formula  symmetry  method  result
CoW3(PO4)6  R3, No. 146  r2SCAN+U  main component V_zz of the EFG tensor at Co 9.40 ×10²¹ V/m²; asymmetry parameter of the electric field gradient at Co 0.00; magnitude of the Co quadrupole coupling constant 95.5 MHz; max. NQR freq. (Co) 20.5 MHz
C2H3KN8O2  P-1, No. 2  r2SCAN+rVV10  main component V_zz of the EFG tensor at K 0.78 ×10²¹ V/m²; asymmetry parameter of the electric field gradient at K 0.67; magnitude of the K quadrupole coupling constant 1.13 MHz; max. NQR freq. (K) 0.606 MHz
CuBO2  I-42d, No. 122  r2SCAN  main component V_zz of the EFG tensor at Cu 5.98 ×10²¹ V/m²; asymmetry parameter of the electric field gradient at Cu 0.00; magnitude of the Cu quadrupole coupling constant 31.8 MHz; max. NQR freq. (Cu) 15.9 MHz; main component V_zz of the EFG tensor at B -0.078 ×10²¹ V/m²; asymmetry parameter of the electric field gradient at B 0.00
TiTa5Nb6  Immm  r2SCAN  main component V_zz of the EFG tensor at Ti 0.54 ×10²¹ V/m²; asymmetry parameter of the electric field gradient at Ti 0.27; magnitude of the Ti quadrupole coupling constant 3.25 MHz; max. NQR freq. (Ti) 0.692 MHz